DFT results

When Mn2Cu2TeO6 (C2/m, No. 12) is calculated with DFT-r2SCAN (remark: not the ground state), the density is 5.005 g/cm³, the mean distance to the nearest neighbour is 1.888 Å, the lattice constant a is 5.795 Å, the lattice constant b is 9.202 Å, the lattice constant c is 5.925 Å and the β of the conventional cell is 104.7 °. When TaTiSe (P4/nmm, No. 129) is calculated with vdW-DF-cx, the density is 9.51 g/cm³, the energy above competing phases is 42 meV/atom and the states at Fermi level is 0.58 per eV per atom. We ran r²SCAN+rVV10 on Pd3NdH4 (P4mm, No. 99) and found that its density is 8.61 g/cm³, its energy above competing phases is 114 meV/atom and its states at Fermi level is 0.20 per eV per atom. When VOF3 (P-421m, No. 113) is calculated with r²SCAN+U+rVV10, the density is 3.36 g/cm³ and the energy above competing phases is 8 meV/atom. Measurements on VOF3 (phase not stated) find a density of 2.459 g/cm³ (293 K, pycnometry). We ran r²SCAN+rVV10 on CoDy6Te2 (P-62m, No. 189) and found that its density is 9.23 g/cm³. We ran r²SCAN+rVV10 on amorphous Hf54Ti46 oxide (remark: a learned potential made the glass) and found that its density is 7.067 g/cm³, its Young's modulus is 129.938 GPa, its mean coordination of the cations is 6.060, its mean bond length is 2.034 Å and its formation energy is -3.531 eV/atom. We ran r²SCAN+rVV10 on PdK2As2 (Cmcm, No. 63) and found that its density is 4.05 g/cm³, its energy above competing phases is -68 meV/atom and its cohesive energy is 3.09 eV/atom. When Ca14NaB5N15 (P4/m, No. 83) is calculated with DFT-r2SCAN, the density is 2.77 g/cm³, the energy above competing phases is 34 meV/atom, the cohesive energy is 4.99 eV/atom and the states at Fermi level is 0.09 per eV per atom. We ran DFT-r2SCAN on Zr3ScN5 (P63/mmc, No. 194) and found that its density is 4.99 g/cm³, its energy above competing phases is 256 meV/atom and its cohesive energy is 6.64 eV/atom. When CoMo4W3 (Im-3m, No. 229) is calculated with DFT-r2SCAN, the density is 13.48 g/cm³, the energy above competing phases is 98 meV/atom, the cohesive energy is 6.30 eV/atom and the states at Fermi level is 0.59 per eV per atom. We ran DFT-HSE06 on ZrTiBa2O6 (Amm2, No. 38) and found that its density is 6.058 g/cm³, its mean distance to the nearest neighbour is 2.121 Å, its lattice constant a is 8.084 Å, its lattice constant b is 5.859 Å, its lattice constant c is 5.900 Å and its mean distance from the Zr site to its 6 nearest neighbours is 2.091 Å. We ran r²SCAN+rVV10 on a-Hf–Al–O (26.4 at.% Hf, 8.3 at.% Al and 65.3 at.% O) (remark: a learned potential made the glass) and found that its density is 8.27 g/cm³. When rock-salt SrTe (Fm-3m, No. 225) is calculated with DFT-r2SCAN, the density is 4.74 g/cm³, the energy above competing phases is -338 meV/atom and the cohesive energy is 4.07 eV/atom. In experiments on it, the density is 4.83 g/cm³ (rock-salt) and the cohesive energy is 165 kcal/mol, or 3.58 eV per atom. We ran DFT-HSE06 on PbCsI3 (I4/mcm, No. 140) and found that its density is 4.811 g/cm³, its mean distance to the nearest neighbour is 3.361 Å, its lattice constant a is 8.790 Å, its lattice constant c is 12.88 Å and its mean distance from the I site to its 2 nearest neighbours is 3.211 Å. When TlY4S2 (Cmcm, No. 63) is calculated with DFT-r2SCAN, the density is 5.89 g/cm³, the energy above competing phases is 2 meV/atom, the cohesive energy is 5.00 eV/atom and the states at Fermi level is 0.61 per eV per atom. When a-Zr–Al–La–O (18.5 at.% Zr, 13.4 at.% Al, 4.4 at.% La and 63.7 at.% O) is calculated with r²SCAN+rVV10 (remark: a learned potential made the glass), the density is 4.840 g/cm³, the Young's modulus is 126.709 GPa, the mean coordination of the cations is 5.818, the mean bond length is 2.095 Å and the formation energy is -3.523 eV/atom. When a-Si–P–K–O (18.8 at.% Si, 10.3 at.% P, 5.1 at.% K and 65.8 at.% O) is calculated with r²SCAN+rVV10 (remark: a learned potential made the glass; the cells have voids), the density is 2.28 g/cm³. When AgGa2ZrO6 (P21/m) is calculated with DFT-r2SCAN, the density is 6.09 g/cm³, the energy above competing phases is 216 meV/atom, the cohesive energy is 5.13 eV/atom and the states at Fermi level is 0.15 per eV per atom. We ran r²SCAN+U on NiLiBO3 (P-6, No. 174) and found that its density is 3.71 g/cm³ and its energy above competing phases is 35 meV/atom. When RuMn2 (Fd-3m, No. 227) is calculated with DFT-r2SCAN, the density is 8.83 g/cm³. We ran DFT-r2SCAN on FeAlB amorphous alloy (atomic ratio Fe:Al:B = 74:13:13) (remark: a learned potential made the glass) and found that its density is 6.76 g/cm³. When BiAsS3 (Pnma) is calculated with r²SCAN+rVV10, the density is 5.35 g/cm³, the energy above competing phases is 45 meV/atom and the cohesive energy is 3.23 eV/atom. When a-GeSbTe (atomic ratio Ge:Sb:Te = 36:34:30) is calculated with r²SCAN+rVV10 (remark: a learned potential made the glass), the density is 5.75 g/cm³. When VTiTbN4 (Cmc21, No. 36) is calculated with DFT-r2SCAN, the density is 6.93 g/cm³, the energy above competing phases is 104 meV/atom and the states at Fermi level is 0.07 per eV per atom. When Nb2PbO6 (R3, No. 146) is calculated with DFT-r2SCAN, the density is 6.57 g/cm³. As measured, Nb2PbO6 (changbaiite, R3m) has a density of 6.48 g/cm³. We ran r²SCAN+rVV10 on a-GeSbSeS (atomic ratio Ge:Sb:Se:S = 7:35:8:50) (remark: a learned potential made the glass) and found that its density is 4.06 g/cm³. When amorphous Ge48Si12Se40 is calculated with r²SCAN+rVV10 (remark: a learned potential made the glass), the density is 4.58 g/cm³. When InAg5Ca (Pnma, No. 62) is calculated with DFT-r2SCAN, the density is 8.02 g/cm³, the energy above competing phases is 10 meV/atom, the cohesive energy is 2.88 eV/atom and the states at Fermi level is 0.33 per eV per atom. When Zr2IrSn (Pnma) is calculated with DFT-r2SCAN, the density is 9.32 g/cm³, the energy above competing phases is 120 meV/atom, the cohesive energy is 6.13 eV/atom and the states at Fermi level is 0.71 per eV per atom. When VMnN (P4/nmm, No. 129) is calculated with DFT-r2SCAN, the density is 6.46 g/cm³, the energy above competing phases is 58 meV/atom and the states at Fermi level is 0.37 per eV per atom. When FeWP amorphous alloy (atomic ratio Fe:W:P = 75:7:18) is calculated with DFT-r2SCAN (remark: a learned potential made the glass), the density is 8.254 g/cm³, the mean coordination is 12.27, the mean bond length is 2.584 Å and the formation energy is -0.039 eV/atom. We ran DFT-r2SCAN on ReRh (Pmma) and found that its density is 17.08 g/cm³, its energy above competing phases is 26 meV/atom, its cohesive energy is 6.58 eV/atom and its states at Fermi level is 0.58 per eV per atom.